Calculated properties

With r2SCAN+U+rVV10, we obtain for Mn3TeCl4 [P3m1, trigonal] a volume of the unit cell (8 atoms) of 188.9 Å³.
Calculations on potassium lead tribromide (KPbBr3) [R-3, rhombohedral] with r2SCAN+rVV10 yield a volume of the unit cell (hexagonal axes, 30 atoms) of 1137 Å³ and a volume per atom of 37.89 Å³.
Calculations on intermetallic Li2Ag3In3 [Cm, monoclinic] with PBE+D3(BJ) yield a unit cell volume (Z = 2) of 292.1 Å³.
With GAM, we obtain for the copper mercury gallium sulfide CuHg2GaS4 [I-4, tetragonal] a conventional cell volume (Z = 2) of 379.7 Å³.
With DFT-r2SCAN, we obtain for intermetallic AuZnAl4 [P4/mmm, tetragonal] a unit cell volume (Z = 1) of 105.9 Å³.
With DFT-r2SCAN, we obtain for the strontium magnesium tin oxide Sr2MgSnO5 [Cmc2_1, orthorhombic] a unit cell volume of 496.1 Å³ and a number of atoms in the cell of 36.
Calculations on half-Heusler HfPtSn with DFT-r2SCAN yield a unit-cell volume (12 atoms) of 254.6 Å³ and a volume per atom of 21.22 Å³.
Calculations on intermetallic NdCo2Cd [Pmma, orthorhombic] with DFT-PBEsol yield a unit cell volume of 141.2 Å³, a number of formula units Z of 2 and a volume per atom of 17.65 Å³.
Calculations on CaScOsH6 [F-43m] with DFT-r2SCAN yield a unit cell volume (Z = 4) of 341.6 Å³.
With r2SCAN+rVV10, we obtain for the calcium copper iodide CaCuI3 [P-3m1, trigonal] a cell volume of 342.1 Å³ and a number of atoms in the cell of 10.
With DFT-PBEsol, we obtain for Ca2Pt3Zn [R-3m] a volume of the unit cell (hexagonal axes) of 324.2 Å³, a number of atoms in the cell of 18 and a volume per atom of 18.01 Å³.
Calculations on SnGe4SeTe4 [I4/mmm, tetragonal] with DFT-r2SCAN yield a unit cell volume (20 atoms) of 535.3 Å³.
With DFT (LDA), we obtain for the yttrium scandium nitride Y2Sc3N5 [R-3m, rhombohedral] a volume of the conventional unit cell (hexagonal axes, Z = 3) of 363.8 Å³ and a volume per atom of 12.13 Å³.
Calculations on magnesium orthosilicate (Mg2SiO4) [I-42d, tetragonal] with SevenNet-l3i5 (machine-learned potential) yield a volume of the conventional unit cell of 325.1 Å³ and a number of atoms in the cell of 28.
With PET-MAD-S 1.6 (machine-learned potential), we obtain for intermetallic CaAgGa3 [I-4m2, tetragonal] a volume of the unit cell of 198.2 Å³, a number of formula units Z of 2 and a volume per atom of 19.82 Å³.
Calculations on Li3NbS4 [P-43m] with DFT-PBE yield a unit cell volume (Z = 1) of 227.0 Å³ and a volume per atom of 28.37 Å³.
Calculations on copper molybdate (CuMoO4) [Pnma, orthorhombic] with r2SCAN+U+rVV10 yield a conventional cell volume (Z = 4) of 311.0 Å³ and a volume per atom of 12.96 Å³.
Calculations on intermetallic HfCrAl [Imma, orthorhombic] with DFT-r2SCAN yield a conventional cell volume of 203.6 Å³ and a number of formula units Z of 4.
With DFT-r2SCAN, we obtain for the neodymium cobalt silicide NdCoSi2 [Cmcm, orthorhombic] a volume of the unit cell (16 atoms) of 273.9 Å³.
Calculations on ThCu2Ge2 [I4/mmm] with DFT-PBEsol yield a volume of the conventional unit cell (10 atoms) of 171.2 Å³.
Calculations on ThMn12-type titanium beryllide with r2SCAN+rVV10 yield a cell volume V (Z = 2) of 222.0 Å³.
Calculations on the lithium gadolinium copper telluride LiGdCuTe4 [P4/nmm, tetragonal] with DFT-r2SCAN yield a volume of the conventional unit cell (Z = 2) of 378.4 Å³ and a volume per atom of 27.03 Å³.
With DFT-PBEsol, we obtain for the strontium gold antimonide SrAuSb [Amm2, orthorhombic] a unit cell volume of 166.7 Å³ and a number of atoms in the cell of 6.
Calculations on InAl4N5 [R-3m] with DFT-PBEsol yield a unit-cell volume (hexagonal axes) of 273.8 Å³, a number of atoms in the cell of 30 and a volume per atom of 9.126 Å³.